formula	space group	method	remark	net magnetic moment [μB/formula unit]
Mn17Co10SnSi8	I4/mmm	DFT (r2SCAN)	-	29.00
cubic HfIr	P213, #198	DFT (r2SCAN)	-	0.00
Sr2MnScO6	Fm-3m	r2SCAN+U	-	4.0
orthorhombic CrTaSe4	Pmn21, #31	DFT-PBE	another spin order may be lower	2.82
tetragonal Rh2VSn	I4/mmm, #139	RPBE	in its own antiferromagnetic order	0.00
trigonal Mo2SbAs3Te4	P3m1, #156	HSE06+D3	-	0.00
tetragonal Cu4CoPtNi2	P4mm, #99	DFT-PBE	another spin order may be lower	2.16
GdMgCu2	Fm-3m	DFT (r2SCAN)	the magnetic order is undecided	7.7
rhombohedral Ag2FeNi3O8	R-3m, #166	DFT-PBEsol	-	0.44
Ag6MnV2F18	P-1	PBE+U	another spin order may be lower	5.00
tetragonal LiRaSeF	P4/nmm, #129	r2SCAN+rVV10	-	0.00
triclinic PtInI7	P-1, #2	r2SCAN+rVV10	-	0.00
ScRhAl	P-62m	DFT (r2SCAN)	-	0.00
tetragonal USbTe	P4/nmm, #129	hybrid DFT (HSE06)	-	2.83
Ru2CoCu	P-6m2	DFT-PBEsol	doubtful; another spin order may be lower	0.89
tetragonal DyCuSb2	P4/nmm, #129	DFT-PBEsol	other calculations of this phase find no net moment	4.69